compound, space group, method, result
InGa5Al2P2As6, "Fmm2, No. 42", DFT-r2SCAN, volume of the conventional unit cell 1458 Å³; number of formula units Z 4
KCu4As2, "R-3m, No. 166", PET-OMAD-S (machine-learned potential), volume of the conventional unit cell (hexagonal axes) 367.8 Å³; number of atoms in the cell 21
BaMn2P2, I4/mmm, DFT-PBEsol, volume of the conventional unit cell 179.1 Å³; number of atoms in the cell 10
Zn2SnGeAs4, "I-4, No. 82", PET-MAD-S 1.6 (machine-learned potential), volume of the conventional unit cell (16 atoms) 382.9 Å³